Simulation summary

Hf₅BAs₃ (space group #193) | r2SCAN+rVV10 | magnetic moment: 0.00 μB/formula unit
Y16CoW7O48 (space group P1) | DFT (r2SCAN) (remark: the magnetic order is undecided) | total spin moment per formula unit: 3.00 μB
CoPa₂P₂ (space group #194) | DFT (r2SCAN) (remark: the magnetic order is undecided) | total spin moment: 0.37 μB/formula unit
NiPd5Hg4 (space group P4/m) | DFT (r2SCAN) (remark: the magnetic order is undecided) | net magnetic moment: 1.0 μB/formula unit
Sc₂MgO₄ (space group #64) | hybrid DFT (HSE06) | total spin moment: 0.00 μB per formula unit
NiPdCo₂Fe₄ (space group #38) | hybrid DFT (HSE06) (remark: another spin order may be lower) | total magnetization: 17.38 μB per formula unit
VMn₂Br₆ (space group #58) | r2SCAN+U+rVV10 | total spin moment: 0.00 μB/formula unit
ScPdGe (space group P-62m) | DFT (r2SCAN) | magnetic moment: 0.00 μB/formula unit
RuCaO₂Se (space group #123) | PW91 (remark: doubtful) | total spin moment: 0.41 μB per formula unit
LaMnSbO6 (space group P312) | r2SCAN+rVV10 (remark: other calculations of this phase find no net moment) | magnetic moment: 3.00 μB per formula unit
TiVAs2 (space group P-3m1) | DFT (PBEsol) | net magnetic moment per f.u.: 0.00 μ_B
AlZrGe₂ (space group #123) | DFT (r2SCAN) | magnetic moment: 0.00 μB per formula unit
MnFe3Ge2O8 (space group R3m) | DFT (r2SCAN) | net magnetic moment per f.u.: 0.00 μ_B
C₂N₂Se₂ (space group #18) | r2SCAN+D4 | total magnetic moment: 0.00 μB per formula unit
chalcopyrite MgSnAs2 (space group I-42d) | r2SCAN+rVV10 | magnetic moment: 0.00 μB/formula unit
Hg₃Sr₇S₁₀ (space group #6) | DFT (r2SCAN) | total magnetic moment per formula unit: 0.00 μB
Be₂RhMn (space group #225) | DFT (r2SCAN) | magnetic moment per formula unit: 3.34 μB
NiPt₂Fe₂Mn (space group #123) | DFT (PBEsol) (remark: not the ground state) | magnetic moment: 10.61 μB/formula unit
β-pyrochlore Os₂CsO₆ | r2SCAN+rVV10 (remark: in its own antiferromagnetic order) | net magnetic moment: 0.00 μB per formula unit
Be₂Sc₂P₃ (space group #166) | DFT (r2SCAN) | net magnetic moment: 0.00 μB/formula unit
AgNi (space group #51) | hybrid DFT (HSE06) (remark: another spin order may be lower) | magnetic moment: 0.92 μB per formula unit
IrCaF₆ (space group #148) | DFT (r2SCAN) | magnetic moment per formula unit: 1.00 μB
GaCoFe₃ (space group #8) | DFT (r2SCAN) | magnetic moment: 9.53 μB/formula unit
Mg4GeSi (space group R-3m) | r2SCAN+rVV10 | total spin moment per formula unit: 0.00 μB
NbGe₂ (space group #70) | DFT (r2SCAN) | magnetic moment: 0.00 μB/formula unit
SrPd3P2 (space group C2/m) | DFT (r2SCAN) | net moment: 0.00 μB/formula unit
SnCdSm (space group #139) | DFT (r2SCAN) (remark: 4f moments left out) | magnetic moment per formula unit: 0.00 μB
SnIn₅Sb₃Te (space group #1) | r2SCAN+rVV10 | total magnetic moment: 0.00 μB per formula unit
AlAgNiCo (space group #25) | DFT (r2SCAN) (remark: another spin order may be lower) | magnetic moment: 2.2 μB per formula unit
AuPd₂Cs₂ (space group #166) | r2SCAN+rVV10 | magnetic moment: 0.26 μB/formula unit
TlCsSb₂O₄ (space group #2) | r2SCAN+rVV10 | net magnetic moment: 0.00 μB per formula unit
Ni₂₀Nb₃B₆ (space group #225) | DFT (r2SCAN) | net moment: 0.00 μB/formula unit